crystal, space group, method, result
monoclinic ordered ZnS0.5Se0.25Te0.25, "Pm, #6", DFT (PBEsol), unit cell volume 176.8 Å³; number of atoms in the cell 8
hexagonal Mg2CaBN3, "P63/mmc, #194", PET-OMAD-S (machine-learned potential), unit cell volume 198.7 Å³; number of formula units Z 2
tetragonal LaRuIrGa2 intermetallic, "I-4m2, #119", SOGGA, unit cell volume 181.7 Å³; number of formula units Z 2; volume per atom 18.17 Å³
rhombohedral Sb, R-3m, DFT (PBEsol), "unit cell volume (hexagonal axes, 6 atoms) 177.7 Å³"
tetragonal CaTiO3, -, DFT (r2SCAN), unit cell volume (20 atoms) 225.0 Å³
monoclinic Zr4C2SO, "C2/m, #12", DFT (r2SCAN), unit cell volume 225.9 Å³; number of formula units Z 2
rhombohedral Hf3CS3, "R3m, #160", DFT (r2SCAN), unit cell volume (hexagonal axes) 378.6 Å³; number of atoms in the cell 21
SiSb2O7, P63/m, DFT (r2SCAN), unit cell volume 290.6 Å³; number of formula units Z 2; volume per atom 14.53 Å³